{"compound": "ZnTi₂Te₄", "space_group": "C2/m, No. 12", "method": "r2SCAN+rVV10", "density of states within about 0.2 eV of the Fermi level [states/eV per atom]": 0.783}
{"compound": "Ge3Sn3C2", "space_group": "Cm", "method": "BLYP", "density of states within about 0.2 eV of the Fermi level [states/eV per atom]": 0.126}
{"compound": "Mo₅Cr", "space_group": "C2/m, No. 12", "method": "DFT-PBEsol", "density of states within about 0.2 eV of the Fermi level [states/eV per atom]": 0.650}
{"compound": "TiNiGe₄", "space_group": "F222, No. 22", "method": "WC", "density of states within about 0.2 eV of the Fermi level [states/eV per atom]": 0.549}